compound & space group & method & m$_e$* [m₀] \\
\hline
Sr3Ca2(PO4)3F & P1 & DFT (r2SCAN) & 0.52 \\
TiRhLaO$_6$ & C2, monoclinic & DFT (r2SCAN) & 8.30 \\
AgLi$_2$Na$_3$Cl$_6$ & C2/m, monoclinic & DFT (r2SCAN) & 0.47 \\
C$_7$H$_{12}$ClNO$_6$ & P-1, triclinic & r²SCAN+rVV10 & 4.20 \\